First-principles data

PET-OMat-S (machine-learned potential) run on Na2ZnSnSe4 (space group I-42m) finished: unit cell volume = 475.0 Å³, number of atoms in the cell = 16, volume per atom = 29.69 Å³
r2SCAN run on Pt₄Zr₃P₄ (space group #121) finished: volume of the unit cell (22 atoms) = 427.8 Å³, volume per atom = 19.44 Å³
LDA run on AgMnSe2 (space group R3m) (remark: doubtful: it relaxed to a cell whose proportions differ from the given one's by over 8%) finished: unit cell volume (hexagonal axes, Z = 3) = 217.5 Å³
r2SCAN run on Sc₃GeS₂ (space group #139) finished: cell volume V (Z = 2) = 226.4 Å³
PBEsol run on GaBr₂I (space group #194) (remark: doubtful: it relaxed to a cell whose proportions differ from the given one's by over 8%) finished: volume of the unit cell (Z = 2) = 306.8 Å³
HSE06 run on Ca₂Ru₄B₂SnSi₃ (space group #107) finished: volume of the unit cell = 375.6 Å³, number of formula units Z = 2, volume per atom = 15.65 Å³
MACE-MPA-0 (machine-learned potential) run on Zr6CO (space group P312) finished: volume of the conventional unit cell (Z = 1) = 149.3 Å³
r2SCAN run on RhCu2Al3 (space group P4/mmm) finished: cell volume = 78.27 Å³, number of formula units Z = 1
r2SCAN run on La₃SbO₇ (space group #63) finished: cell volume = 661.3 Å³, number of atoms in the cell = 44
r2SCAN run on Pd₄TiZrHfAs₄ (space group #6) finished: unit-cell volume (11 atoms) = 193.1 Å³, volume per atom = 17.55 Å³
r2SCAN run on Cu₇P₁₂S₉Cl₇ (space group #186) finished: cell volume (70 atoms) = 1492 Å³
r2SCAN run on half-Heusler PdMgSb (space group #216) finished: unit cell volume (Z = 4) = 249.5 Å³